{"compound": "W3Ga", "space_group": "Pm-3n", "method": "PET-OMAD-S (machine-learned potential)", "shear modulus (Hill average) [GPa]": 112.2, "Young's modulus (Hill average) [GPa]": 293.1, "elastic constant C11 [GPa]": 469.5, "elastic constant C12 [GPa]": 143.5, "elastic constant C44 [GPa]": 87.05, "Poisson's ratio (Hill average)": 0.306}